Simulation summary

tetragonal NaAg3Br3I [P4/mmm] was studied in PBE0 (remark: doubtful: the cell and its end members may not have kept one structure), where its energy of mixing ΔE_mix (reference states: Na4Br3I and Ag4Br3I, both in space group Pm-3m) equals 7.290 meV/atom.